DFT results

orthorhombic lead carbodiimide (PbCN2) in Pnma, #62 by r2SCAN+rVV10 -> convex hull distance ΔE_hull 53 meV/atom, E_coh 5.07 eV atom⁻¹, D_calc 6.61 g/cc, formation energy per atom including spin-orbit coupling 0.099 eV atom⁻¹; vs measured: density = 6.6 g/cm³ (293 K)
YAB (yttrium aluminium borate) in R32, #155 by r2SCAN+D3 -> bulk modulus B 209 GPa
monoclinic FeGe2O7Y in C2/m, #12 by r2SCAN+U -> bulk modulus B 117 GPa
rhombohedral As2CaSn2 in R-3m, #166 by r2SCAN+rVV10 -> D_calc 5.47 g/cc, energy above the convex hull of competing phases -50 meV/atom, E_coh 3.68 eV atom⁻¹, N(EF) 0.06 per eV per atom
cubic As3BiTl4 in P-43m, #215 by LAK -> formation energy from the elements 0.17 eV atom⁻¹
rhombohedral Ca3Li3Mg17Nd3Zn3 in R3m, #160, without spin polarization by DFT-r2SCAN (remark: 4f levels left out) -> computed bandgap 0.00 eV
orthorhombic Cu5GaLa12 in Immm, #71 by DFT-r2SCAN -> ρλ figure of merit along the worst transport axis 29.1 ×10⁻¹⁶ Ω m²
monoclinic Li4O5Se in C2/c, #15 by DFT-r2SCAN -> energy offset between the first and second valence bands 0.05 eV
cubic Os2SnTi in Fm-3m, #225 by DFT-HSE06 -> computed min. direct gap 1.357 eV, modulus of rigidity (Hill average) 147.7 GPa, E_Hill 374.0 GPa, elastic tensor component C11 450.6 GPa, elastic tensor component C12 174.5 GPa, elastic tensor component C44 154.4 GPa
cubic Cl6Fr2GaTl in Fm-3m, #225 by PBEsol+SOC -> formation energy from the elements -1.49 eV atom⁻¹
melt-quenched amorphous Zr0.67Hf0.25Si0.08O2 by r2SCAN+rVV10 (remark: a learned potential made the glass) -> average BEC of Hf 5.15 e, average BEC of O -2.51 e, average BEC of Si 3.66 e, average BEC of Zr 5.13 e
monoclinic C3H10Br3NSn in P2_1, #4 by r2SCAN+SOC -> r2SCAN Eg w/ SOC 2.63 eV
orthorhombic pentaniobium trisilicide (Nb5Si3) in Fmmm, #69, Hf substituting for Nb (4-fold site), 1 out of 20 by DFT-r2SCAN -> a 9.336 Å, lattice constant b 9.337 Å, c lattice constant 11.89 Å, average bond length at the dopant site (4 nearest neighbors) 2.613 Å, per-atom volume change ΔV/V0 0.554 %
monoclinic CdGeO5Pt in C2/c, #15, antisite Pt on the Cd sublattice, in equilibrium with the competing phases the host would decompose into by r2SCAN with HSE06 band edges (remark: further charges may be stable) -> defect formation energy of the +1 charge state for EF at the valence band edge 2.59 eV, defect formation energy of the 0 charge state for EF at the valence band edge 2.43 eV, defect formation energy of the -1 charge state for EF at the valence band edge 4.25 eV
HfNb2Sn in P4/mmm by DFT-r2SCAN -> average interband ε₂ between 800 and 2500 nm 39
tetragonal Ta2Zr5 in I4/mmm, #139 by DFT-HSE06 -> lowest zone-centre optic mode frequency (negative when imaginary) 51.66 cm-1